According to PBEsol, VZr$_8$ [I4/mmm] (+1.5% biaxial strain in the (001) plane) has an electronic density of states near the Fermi level (within about 0.2 eV) of 1.488 states/eV per atom and a ⟨σ$_∥$⟩ (tension positive) of 1.787 GPa.
At the r²SCAN level, TiVCr2N4 [Pmm2] (remark: doubtful) shows an electronic density of states near the Fermi level (within about 0.2 eV) of 0.273 states/eV per atom, a spin polarization near the Fermi level of -77.13 % and a highest spin moment of any atom of 2.557 μ_B.
At the OFR2 level, Cu2SnGeO6 [Pmm2] (-1.5% biaxial strain in the (001) plane, other dimensions held) shows an electronic density of states near the Fermi level (within about 0.2 eV) of 0.471 states/eV per atom.
According to HSE06, AlAu$_2$La [R$\bar{3}$m] has an electronic density of states near the Fermi level (within about 0.2 eV) of 0.667 states/eV per atom, an average band velocity magnitude at E$_F$ of 5.481 10⁵ m/s, a G$_H$ of 24.99 GPa, a Hill-averaged Young's modulus of 68.42 GPa, an elastic modulus C$_{11}$ of 140.2 GPa and an elastic modulus C$_{12}$ of 67.65 GPa.
According to HSE03, MgMnCo2 [P4/mmm] (-2.25% biaxial strain in the (001) plane) (remark: doubtful: it relaxed to a cell whose proportions differ from the given one's by over 8%) has an electronic density of states near the Fermi level (within about 0.2 eV) of 0.490 states/eV per atom, a spin polarization near the Fermi level of -38.97 %, a highest spin moment of any atom of 4.071 μ_B, an energy difference ΔE with respect to the unstrained lattice of 5.154 meV per atom and a ⟨σ$_∥$⟩ (tension positive) of -2.357 GPa.
According to rVV10, Ga$_2$Sb$_2$S$_3$Te$_3$ [R$\bar{3}$m] has an electronic density of states near the Fermi level (within about 0.2 eV) of 0.293 states/eV per atom.
At the PBEsol level, Nb shows an electronic density of states near the Fermi level (within about 0.2 eV) of 1.520 states/eV per atom and an average band velocity magnitude at E$_F$ of 5.638 10⁵ m/s.
According to LDA, Lu$_4$CS$_3$ [I4/mmm] (on the lattice of Sc4CS3) has an electronic density of states near the Fermi level (within about 0.2 eV) of 0.257 states/eV per atom.
At the PBEsol level, the (100) surface of La3NiCu3 [C2/m] (10.0 Å film) shows an electronic density of states near the Fermi level (within about 0.2 eV) of 0.950 states/eV per atom.
At the SG4 level, ZnNb$_4$GeC$_2$ [P$\bar{6}$m2] shows an electronic density of states near the Fermi level (within about 0.2 eV) of 0.417 states/eV per atom.
At the r²SCAN level, CuAuIrTi [Pmmm] (on the lattice of TiIrRhCu) shows an electronic density of states near the Fermi level (within about 0.2 eV) of 0.689 states/eV per atom, an average band velocity magnitude at E$_F$ of 3.187 10⁵ m/s, an isotropically averaged Drude plasma energy of 4.136 eV and a ⟨ρλ⟩ (orientational average) of 11.53 10⁻¹⁶ Ω m².
According to r²SCAN, CuCo$_2$Zr$_3$ [P4/mmm] has an electronic density of states near the Fermi level (within about 0.2 eV) of 0.955 states/eV per atom.
According to r2SCAN+D3(BJ)-ATM, PtPd$_2$Yb [P4/mmm] (+1.6% biaxial strain in the (001) plane, other dimensions held) (remark: doubtful: the average over energy may be far from the value at the Fermi level itself, and can even change the other way) has an electronic density of states near the Fermi level (within about 0.2 eV) of 4.643 states/eV per atom.
According to SCAN, ordered PbGe$_{0.25}$Sn$_{0.75}$ [P$\bar{4}$3m] has an electronic density of states near the Fermi level (within about 0.2 eV) of 0.177 states/eV per atom.
At the r²SCAN level, AuY$_3$Mg$_3$Si$_2$ [P$\bar{6}$2m] shows an electronic density of states near the Fermi level (within about 0.2 eV) of 0.243 states/eV per atom.
At the BEEF-vdW level, the (10-10) surface of Mg3Ru2PtSn3 [P-62m] (19.4 Å film) (remark: doubtful) shows an electronic density of states near the Fermi level (within about 0.2 eV) of 0.496 states/eV per atom.
According to HSE06, Y4CNS2 [P2/m] (+1.6% biaxial strain in the (001) plane) has an electronic density of states near the Fermi level (within about 0.2 eV) of 0.193 states/eV per atom, an energy difference ΔE with respect to the unstrained lattice of 7.077 meV per atom and a ⟨σ$_∥$⟩ (tension positive) of 3.878 GPa.
According to r²SCAN, PdAuTiMg [F$\bar{4}$3m] has an electronic density of states near the Fermi level (within about 0.2 eV) of 0.782 states/eV per atom, an average band velocity magnitude at E$_F$ of 4.093 10⁵ m/s, an isotropically averaged Drude plasma energy of 4.863 eV and a ⟨ρλ⟩ (orientational average) of 9.655 10⁻¹⁶ Ω m².
At the HSE06 level, CuGeP$_2$ [I$\bar{4}$2d] (+2% biaxial strain in the (001) plane) shows an electronic density of states near the Fermi level (within about 0.2 eV) of 0.415 states/eV per atom, an energy difference ΔE with respect to the unstrained lattice of 3.128 meV per atom and a ⟨σ$_∥$⟩ (tension positive) of 1.609 GPa.
According to MS2, Zr$_4$C$_3$N [Pm$\bar{3}$m] (on the lattice of Ti4C3N) has an electronic density of states near the Fermi level (within about 0.2 eV) of 0.173 states/eV per atom.
At the r2SCAN-L level, MnKF$_2$Cl$_2$ [P4/mmm] shows an electronic density of states near the Fermi level (within about 0.2 eV) of 0.143 states/eV per atom, a spin polarization near the Fermi level of 100 % and a highest spin moment of any atom of 3.770 μ_B.
At the OFR2 level, NbHfCN [Pmma] shows an electronic density of states near the Fermi level (within about 0.2 eV) of 0.302 states/eV per atom.
At the r²SCAN level, VRuAgZn [F-43m] (on the lattice of VRuRhZn) shows an electronic density of states near the Fermi level (within about 0.2 eV) of 0.681 states/eV per atom, an average band velocity magnitude at E$_F$ of 3.291 10⁵ m/s, a spin polarization near the Fermi level of 27.22 % and a highest spin moment of any atom of 1.510 μ_B.
At the HSE12 level, InCu2Sn4 [R-3m] (+2% biaxial strain in the (11-20) plane) shows an electronic density of states near the Fermi level (within about 0.2 eV) of 0.319 states/eV per atom, an energy difference ΔE with respect to the unstrained lattice of 2.914 meV per atom and a ⟨σ$_∥$⟩ (tension positive) of 0.955 GPa.